DFT results

* AgBiO2 [R-3m]: GGA-PBE volume of the unit cell (hexagonal axes, 12 atoms) 191.0 Å³, volume per atom 15.91 Å³
* diamond cubic Sn: PET-OMAD-S (machine-learned potential) volume of the unit cell (8 atoms) 278.3 Å³
* tetragonal SnMnAu₂S₄ [I4̄2m, no. 121]: MACE-MPA-0 (machine-learned potential) volume of the unit cell 366.6 Å³, number of formula units Z 2
* rhombohedral LiNO₃ [R3̄c, no. 167]: r²SCAN volume of the unit cell (hexagonal axes, 30 atoms) 283.3 Å³
* triclinic Ta₂AgYTe₆ [P1̄, no. 2]: r2SCAN+rVV10 volume of the unit cell (60 atoms) 1715 Å³
* Ca4Mn4Sn3Ge [I4mm]: HSEsol (remark: not the ground state; doubtful) volume of the unit cell 593.9 Å³, number of atoms in the cell 24
* In3GaN2Sb2 [Cm]: r²SCAN volume of the unit cell 356.8 Å³, number of atoms in the cell 16
* Ca2TiGeO6 [P4/mmm]: GGA-PBEsol volume of the unit cell 109.3 Å³, number of atoms in the cell 10
* trigonal Y₂O₄ [P3̄m1, no. 164]: r2SCANh volume of the unit cell 81.24 Å³, number of formula units Z 1
* trigonal MnGa₂GeTe₅ [P3m1, no. 156]: rev-vdW-DF2 volume of the unit cell (Z = 1) 238.3 Å³, volume per atom 26.48 Å³
* hexagonal KSe [P6₃/mmc, no. 194]: MS2 volume of the unit cell 273.9 Å³, number of atoms in the cell 8, volume per atom 34.23 Å³
* tetragonal CuNpPO [P4/nmm, no. 129]: GGA-PBE volume of the unit cell (8 atoms) 116.9 Å³
* orthorhombic GaCu₃S₆ [Cmmm, no. 65]: r²SCAN (remark: doubtful: it relaxed to a cell whose proportions differ from the given one's by over 8%) volume of the unit cell (20 atoms) 361.6 Å³
* rhombohedral ZnHg₂BeTe₄ [R3m, no. 160]: GGA-PBEsol volume of the unit cell (hexagonal axes, 24 atoms) 711.7 Å³
* orthorhombic PbHg₃S₂Se₂ [Cmm2, no. 35]: PET-MAD-S 1.6 (machine-learned potential) volume of the unit cell 452.3 Å³, number of formula units Z 2
* Ge6Se7S5 [P1]: GGA-PBEsol volume of the unit cell (Z = 1) 499.0 Å³
* CsTlThTe3 [P21/m]: r2SCAN+rVV10 volume of the unit cell 495.6 Å³, number of atoms in the cell 12
* monoclinic C₆Br₄O₆Ru₂ [C2/m, no. 12]: PET-OMat-S+D3(BJ) (machine-learned potential) volume of the unit cell 720.9 Å³, number of atoms in the cell 36, volume per atom 20.02 Å³
* monoclinic ZnMgGeO₄ [Cm, no. 8]: rigid-ion Morse (force field) volume of the unit cell 335.2 Å³, number of formula units Z 4, volume per atom 11.97 Å³
* orthorhombic In₃Ga₂P₃As₂ [Imm2, no. 44]: PET-MAD-S 1.6 (machine-learned potential) volume of the unit cell 488.5 Å³, number of formula units Z 2
* tetragonal GaHg₂LiS₄ [I4̄2m, no. 121]: r²SCAN volume of the unit cell (16 atoms) 366.9 Å³, volume per atom 22.93 Å³
* cubic RuLa₃Si [Pm3̄m, no. 221]: SCAN volume of the unit cell (5 atoms) 152.9 Å³, volume per atom 30.58 Å³
* cubic ordered In₀.₇₅Ga₀.₂₅N [P4̄3m, no. 215]: GFN1-xTB (tight binding) volume of the unit cell (8 atoms) 128.4 Å³
* cubic MgLiNaSi [F4̄3m, no. 216]: r²SCAN volume of the unit cell (Z = 4) 288.6 Å³
* monoclinic Ga₂In₂TeSe₂S [Pm, no. 6]: DFT-LDA volume of the unit cell 214.5 Å³, number of atoms in the cell 8, volume per atom 26.81 Å³
* orthorhombic Ag₃La [Pmmn, no. 59]: r²SCAN volume of the unit cell (8 atoms) 182.7 Å³
* monoclinic Cd₂Si₂PSbAs₂ [C2, no. 5]: HSE volume of the unit cell (16 atoms) 394.8 Å³
* tetragonal Pd₉MgSb₂ [P4/mmm, no. 123]: r²SCAN volume of the unit cell (12 atoms) 190.6 Å³
* AlBiO3 [R-3]: PBE+D3(BJ) volume of the unit cell (hexagonal axes, Z = 6) 418.0 Å³
* monoclinic GaCoMo₄Se₅S₃ [Cm, no. 8]: GGA-PBEsol volume of the unit cell 521.0 Å³, number of formula units Z 2
* LaPt2As [I-42d]: PET-MAD-S 1.6 (machine-learned potential) volume of the unit cell (16 atoms) 384.8 Å³
* trigonal Ga₄In₄SSe₇ [P3m1, no. 156]: PET-OMAD-S+D3(BJ) (machine-learned potential) volume of the unit cell (16 atoms) 394.6 Å³, volume per atom 24.66 Å³